Simulation summary

a-O62.5Al25Hf12.5, silicon substituting for oxygen (Si(O)) by HSE06 hybrid DFT (remark: this method missed its lab check; a learned potential made the glass) => standard deviation over sites of the vertical level above valence band (charge +1 to +2) 0.31 eV, standard deviation over sites of the vertical level above valence band (charge +1 to 0) 0.15 eV, standard deviation over sites of the vertical level above valence band (charge 0 to +1) 0.41 eV, standard deviation over sites of the vertical level above valence band (charge -1 to 0) 0.87 eV, standard deviation over sites of the vertical level above valence band (charge -2 to -1) 0.42 eV
a-O66.67Zr33.33, lutetium substituting for zirconium (Lu(Zr)) by HSE06 hybrid DFT (remark: this method missed its lab check; a learned potential made the glass) => standard deviation over sites of the vertical level above valence band (charge 0 to -1) 0.31 eV
a-Si40N40O20, vanadium substituting for silicon by HSE06 hybrid DFT (remark: this method missed its lab check in oxides; a learned potential made the glass) => standard deviation over sites of the vertical level above valence band (charge +1 to 0) 0.77 eV, standard deviation over sites of the vertical level above valence band (charge 0 to -1) 0.57 eV, standard deviation over sites of the vertical level above valence band (charge -1 to 0) 0.59 eV, standard deviation over sites of the vertical level above valence band (charge -2 to -1) 1.04 eV
a-O62.5Al25Si12.5, carbon substituting for oxygen (C(O)) by HSE06 hybrid DFT (remark: this method missed its lab check; a learned potential made the glass; HSE06 spreads holes too much in silica) => standard deviation over sites of the vertical level above valence band (charge +2 to +1) 0.63 eV, standard deviation over sites of the vertical level above valence band (charge +1 to 0) 0.22 eV, standard deviation over sites of the vertical level above valence band (charge 0 to +1) 0.27 eV, standard deviation over sites of the vertical level above valence band (charge 0 to -1) 0.81 eV, standard deviation over sites of the vertical level above valence band (charge -1 to 0) 0.48 eV, standard deviation over sites of the vertical level above valence band (charge -1 to -2) 0.67 eV
a-O60Y40, silicon substituting for yttrium (Si(Y)) by HSE06 hybrid DFT (remark: this method missed its lab check; a learned potential made the glass) => standard deviation over sites of the vertical level above valence band (charge -1 to 0) 0.23 eV
a-O66.67Ge33.33, manganese substituting for germanium (Mn(Ge)) by HSE06 hybrid DFT (remark: this method missed its lab check; a learned potential made the glass) => standard deviation over sites of the vertical level above valence band (charge +1 to 0) 0.70 eV, standard deviation over sites of the vertical level above valence band (charge 0 to +1) 0.17 eV, standard deviation over sites of the vertical level above valence band (charge 0 to -1) 0.24 eV, standard deviation over sites of the vertical level above valence band (charge -1 to 0) 0.27 eV, standard deviation over sites of the vertical level above valence band (charge -2 to -1) 0.42 eV